DFT results

Ag₅Au₂Na [Cmmm] | r2SCAN (remark: doubtful: the cell and its end members may not have kept one structure) | energy of mixing from AuAg3 and AuNa3 in the I4/mmm structure: -7.317 meV/atom